compound; space group; theory; remark; Pugh's ratio B/G; speed of sound (longitudinal) [km/s]; transverse wave speed c_T [km/s]; v_m [km/s]; θ_D [K]; κ_min [W/m-K]
RhPd2Zn3; P4/mmm, tetragonal; r2SCAN; metallic, and in good metals electrons carry most of the heat; 2.88; 4.93; 2.40; 2.70; 336; 0.95
Rh5GaB2; Immm, orthorhombic; r2SCAN; metallic, and in good metals electrons carry most of the heat; 2.90; 5.77; 2.81; 3.15; 408; 1.2
RbBaVS4; P21/m, monoclinic; r²SCAN+rVV10; -; 1.83; 3.14; 1.77; 1.97; 192; 0.40
Nd2(C3H2O6)3·6H2O; R32, rhombohedral; r²SCAN+rVV10; -; 2.69; 5.00; 2.50; 2.80; 380; 1.2
Hf2TaVGe2; Immm, orthorhombic; r2SCAN; metallic, and in good metals electrons carry most of the heat; 1.97; 4.87; 2.68; 2.99; 344; 0.85
Na4MgGe2Se6; C2, monoclinic; r2SCAN; -; 1.52; 3.82; 2.26; 2.51; 258; 0.55
MgPtAl2; Cmcm, orthorhombic; r2SCAN; metallic, and in good metals electrons carry most of the heat; 2.23; 5.05; 2.68; 2.99; 345; 0.87
K3CrO4; Fmm2; r²SCAN+U; -; 1.93; 4.63; 2.56; 2.86; 329; 0.81
La2AlSn; Amm2, orthorhombic; r2SCAN; metallic, and in good metals electrons carry most of the heat; 1.63; 4.22; 2.45; 2.72; 257; 0.51
YbB4 (ytterbium tetraboride); P4/mbm, tetragonal; r2SCAN; metallic, and in good metals electrons carry most of the heat; 1.20; 6.95; 4.37; 4.81; 663; 1.9
MgZrBi2; P4/mmm, tetragonal; r²SCAN+rVV10; metallic, and in good metals electrons carry most of the heat; 2.33; 3.49; 1.82; 2.04; 208; 0.47
CaIrInGa; C2/m, monoclinic; r2SCAN; metallic, and in good metals electrons carry most of the heat; 2.67; 3.59; 1.79; 2.01; 217; 0.53
C7H7NO3; P-1; r²SCAN+rVV10; -; 2.30; 4.16; 2.18; 2.44; 353; 1.1
BaV2O6 (barium metavanadate); P21/c, monoclinic; r2SCAN; -; 1.84; 5.15; 2.89; 3.22; 404; 1.1
Ce2SiO4Se; Pbcm, orthorhombic; r²SCAN+U; -; 2.04; 5.44; 2.96; 3.31; 392; 1.0
SrPd4Si2; P42/mnm, tetragonal; r2SCAN; metallic, and in good metals electrons carry most of the heat; 2.66; 4.99; 2.50; 2.80; 325; 0.84
α-V2O5; Pmmn; r²SCAN+rVV10; -; 1.99; 6.15; 3.37; 3.76; 484; 1.3
MgAg2Zn2; C2/m, monoclinic; r2SCAN; metallic, and in good metals electrons carry most of the heat; 4.01; 3.87; 1.67; 1.89; 222; 0.63
ordered Mg0.25Zn0.75; R-3m, rhombohedral; r2SCAN; metallic, and in good metals electrons carry most of the heat; 2.13; 4.69; 2.52; 2.81; 333; 0.86
Ga2Te5; I4/m; r²SCAN+rVV10; -; 1.13; 2.96; 1.88; 2.07; 195; 0.38
SrLa2YS4; P2/m, monoclinic; r2SCAN; metallic, and in good metals electrons carry most of the heat; 1.74; 5.31; 3.03; 3.37; 345; 0.75
CrPd4Ag; Pmmm, orthorhombic; r2SCAN; metallic, and in good metals electrons carry most of the heat; 3.01; 4.58; 2.20; 2.47; 297; 0.82
Sr3Au4Ga2; C2/m, monoclinic; r2SCAN; metallic, and in good metals electrons carry most of the heat; 2.80; 3.02; 1.49; 1.67; 171; 0.39
NaCl-type thorium monoantimonide; -; r²SCAN+rVV10; metallic, and in good metals electrons carry most of the heat; 2.50; 3.81; 1.95; 2.18; 205; 0.43